DFT results

* Ag₂Au₅Ga (Pbam): r²SCAN n(Ag 4d) per atom summed over filled states 9.9, mean energy of the filled silver 4d states measured from the Fermi level -4.67 eV, n(Au 5d) per atom summed over filled states 9.7, mean energy of the filled gold 5d states measured from the Fermi level -4.54 eV, n(Ga 4s) per atom summed over filled states 1.4, mean energy of the filled gallium 4s states measured from the Fermi level -6.82 eV